| Crystal | Symmetry | System | Method | Remark | Result | lab value |
|---|---|---|---|---|---|---|
| triclinic Fe3CoAl4 | P1 | - | r²SCAN+DMFT at 600 K with a fixed double counting, paramagnetic | - | DMFT bandgap Eg in the PM phase 0.0 eV; largest equal-time local moment ⟨m_z²⟩^(1/2) from dynamical mean-field theory (DMFT) 2.05 μ_B; maximum single-axis long-lived local moment of the paramagnetic phase from DMFT 1.32 μ_B | - |
| cubic Zr3Cu3O | Fd-3m | - | PBEsol+DMFT at 600 K with a fixed double counting, paramagnetic | - | DMFT bandgap Eg in the PM phase 0.0 eV; ratio of the DMFT effective mass to the band mass 1.00; DMFT electronic specific heat coefficient per formula unit 11.5 mJ/(mol K²); instantaneous on-site magnetic moment m_inst (DMFT) 0.399 μ_B; long-time local moment from DMFT 0.01 μ_B | - |
| cubic CaRh | Pm-3m | double counting: fixed, bands: pbesol, kelvin: 600 | PBEsol+DMFT at 600 K with a fixed double counting, paramagnetic | - | DMFT bandgap Eg in the PM phase 0.0 eV; ratio of the DMFT effective mass to the band mass 1.20; DMFT electronic specific heat coefficient per formula unit 3.2 mJ/(mol K²); maximum single-axis long-lived local moment of the paramagnetic phase from DMFT 0.10 μ_B; largest equal-time local moment ⟨m_z²⟩^(1/2) from dynamical mean-field theory (DMFT) 0.97 μ_B | - |
| orthorhombic Sc3NiGe2 | Pnma | - | PBEsol+DMFT at 600 K with a fixed double counting, paramagnetic | - | DMFT bandgap Eg in the PM phase 0.0 eV; ratio of the DMFT effective mass to the band mass 1.03; DMFT electronic specific heat coefficient per formula unit 7.7 mJ/(mol K²); largest equal-time local moment ⟨m_z²⟩^(1/2) from dynamical mean-field theory (DMFT) 1.00 μ_B; maximum single-axis long-lived local moment of the paramagnetic phase from DMFT 0.04 μ_B | - |
| orthorhombic Th2Mn2In | Cmmm | double counting: fixed, bands: r2scan, kelvin: 600 | r²SCAN+DMFT at 600 K with a fixed double counting, paramagnetic | - | DMFT bandgap Eg in the PM phase 0.0 eV; maximum single-axis long-lived local moment of the paramagnetic phase from DMFT 2.62 μ_B; largest equal-time local moment ⟨m_z²⟩^(1/2) from dynamical mean-field theory (DMFT) 3.06 μ_B | - |
| hexagonal YNi5 | P6/mmm | double counting: fixed, kelvin: 600 | r²SCAN+DMFT at 600 K with a fixed double counting, paramagnetic | - | DMFT bandgap Eg in the PM phase 0.0 eV; maximum single-axis long-lived local moment of the paramagnetic phase from DMFT 0.15 μ_B; largest equal-time local moment ⟨m_z²⟩^(1/2) from dynamical mean-field theory (DMFT) 1.01 μ_B | YNi5 (Haucke compound, P6/mmm): band gap 0 eV (a metal, no gap) |
| Mo2Fe3Si | P63/mmc | j: 0.5, double counting: fixed, bands: r2scan, kelvin: 600 | r²SCAN+DMFT at 600 K with J = 0.5 eV and a fixed double counting, paramagnetic | - | DMFT bandgap Eg in the PM phase 0.0 eV; maximum single-axis long-lived local moment of the paramagnetic phase from DMFT 0.60 μ_B | - |
| orthorhombic Ti4AlGe6Si | Pmm2 | double counting: fixed, bands: pbesol, kelvin: 600 | PBEsol+DMFT at 600 K with a fixed double counting, paramagnetic | - | DMFT bandgap Eg in the PM phase 0.0 eV; ratio of the DMFT effective mass to the band mass 1.14; DMFT electronic specific heat coefficient per formula unit 8.2 mJ/(mol K²); maximum single-axis long-lived local moment of the paramagnetic phase from DMFT 0.08 μ_B; largest equal-time local moment ⟨m_z²⟩^(1/2) from dynamical mean-field theory (DMFT) 1.65 μ_B | - |
| hexagonal Dy2IrGa3 | P63/mmc | - | PBEsol+DMFT at 600 K with a fixed double counting, paramagnetic | 4f levels left out; 4f moments left out | DMFT bandgap Eg in the PM phase 0.0 eV; ratio of the DMFT effective mass to the band mass 1.02; DMFT electronic specific heat coefficient per formula unit 7.3 mJ/(mol K²); instantaneous on-site magnetic moment m_inst (DMFT) 1.312 μ_B; long-time local moment from DMFT 0.06 μ_B | - |
| hexagonal ZrTiCrMn3 | P63mc | double counting: fixed, bands: pbesol, kelvin: 600 | PBEsol+DMFT at 600 K with a fixed double counting, paramagnetic | - | DMFT bandgap Eg in the PM phase 0.0 eV; ratio of the DMFT effective mass to the band mass 2.10; DMFT electronic specific heat coefficient per formula unit 51.9 mJ/(mol K²); maximum single-axis long-lived local moment of the paramagnetic phase from DMFT 1.20 μ_B; largest equal-time local moment ⟨m_z²⟩^(1/2) from dynamical mean-field theory (DMFT) 2.44 μ_B | - |
| orthorhombic CoPd2Te2 | Ibam | double counting: fixed, bands: pbesol, kelvin: 600 | PBEsol+DMFT at 600 K with a fixed double counting, paramagnetic | - | DMFT bandgap Eg in the PM phase 0.0 eV; ratio of the DMFT effective mass to the band mass 1.24; DMFT electronic specific heat coefficient per formula unit 5.7 mJ/(mol K²); maximum single-axis long-lived local moment of the paramagnetic phase from DMFT 0.17 μ_B; largest equal-time local moment ⟨m_z²⟩^(1/2) from dynamical mean-field theory (DMFT) 1.41 μ_B | - |
| HfNi3 | Pm-3m | - | PBEsol+DMFT at 600 K with a fixed double counting, paramagnetic | - | DMFT bandgap Eg in the PM phase 0.0 eV; ratio of the DMFT effective mass to the band mass 1.13; DMFT electronic specific heat coefficient per formula unit 4.6 mJ/(mol K²); largest equal-time local moment ⟨m_z²⟩^(1/2) from dynamical mean-field theory (DMFT) 1.01 μ_B; maximum single-axis long-lived local moment of the paramagnetic phase from DMFT 0.00 μ_B | - |
| orthorhombic FeGaSn | Fddd | - | r²SCAN+DMFT at 600 K with a fixed double counting, paramagnetic | - | DMFT bandgap Eg in the PM phase 0.0 eV; largest equal-time local moment ⟨m_z²⟩^(1/2) from dynamical mean-field theory (DMFT) 2.10 μ_B; maximum single-axis long-lived local moment of the paramagnetic phase from DMFT 1.34 μ_B | - |